Calculated properties

LiCuI2 (I-42d) by DFT (r2SCAN) -> magnetization M 0.00 μB/atom
Ga1 O9 P3(100) surface (P2_1/c), 2 O termination above Ga by DFT (r2SCAN) -> ESS − EV (filled surface states) 1.00 eV, onset of empty surface states below the bulk CB edge 1.53 eV, isotropic surface stress f (tensile positive) 1.5 N/m
LuAsO4 (I41/amd) by HSE06 with spin-orbit coupling where it matters, at 300 K -> HSE06 electron DOS mass 0.42 m0
Ba1 I1 Pb1 (R-3m) by rev-vdW-DF2 (remark: without LO-TO splitting) -> ω_max(Γ) 115 cm⁻¹
Ca1 Cu3 O4 (Pm-3n) by r2SCAN+U (remark: with a line 98% as strong at 510 cm⁻¹) -> strongest IR peak position 403 cm⁻¹
hexagonal CdS (0001)A/rhombohedral Ga2O3 (0001) interface by r2SCAN+rVV10 -> work of separation (WoS) 1.09 J m⁻², shortest nearest-neighbor distance across the interface 2.32 angstrom, interface dipole potential step ΔV -0.202 eV
Cl5 N1 Sc4 (C2/m) by vdW-DF3-opt2 -> V/N 18.6 A^3/atom
Ag1 Pt2 Se4 (P2/m) by DFT (r2SCAN) -> shortest Pt–Se bond length 2.44 angstrom, shortest Ag–Se bond length 2.60 angstrom
Ge1 Ni2 Sc1 (Fm-3m) by r2SCAN with the coupling to phonons -> γ (r2SCAN) 11.05 mJ/(mol K²)
zinc-blende InAs by r2SCAN+rVV10 -> magnetization M 0.00 μB/atom
Mo3 S2 Se4 (Cm), biaxially strained by +2.25% in the (001) plane, cell otherwise fixed by HSE06+D3(BJ) -> computed Eg 1.32 eV
takedaite (Ca3(BO3)2) by DFT (r2SCAN) -> high-frequency dielectric constant ε∞ 3.01, vibrational part of the static dielectric constant 7.17, refr. index 1.74, linear birefringence 0.114, normal-incidence reflectivity from ε∞ 0.072, αel 12.1 Å³ per formula unit